First-principles data

r²SCAN predicts that TaW3 [P4/mmm] has an energy below which phonons contribute half of the electrical resistivity at 77 K of 19 meV.
PBEsol + spin-orbit coupling predicts that PtZn3 [I4/mmm, No. 139] has an energy below which phonons contribute half of the electrical resistivity at 77 K of 8.9 meV.
r²SCAN gives TiRhSi [Pnma, No. 62] an energy below which phonons contribute half of the electrical resistivity at 77 K of 16 meV.
PBEsol + spin-orbit coupling predicts that Cu2GeTe3 [Imm2, No. 44] has an energy below which phonons contribute half of the electrical resistivity at 77 K of 6.5 meV.
r²SCAN predicts that Ti2P [P-62m] has an energy below which phonons contribute half of the electrical resistivity at 77 K of 22 meV.
PBEsol + spin-orbit coupling predicts that MgPdAu2 [P4/mmm, No. 123] has an energy below which phonons contribute half of the electrical resistivity at 77 K of 10 meV.
r²SCAN predicts that Heusler MgNi2Sn has an energy below which phonons contribute half of the electrical resistivity at 77 K of 12 meV.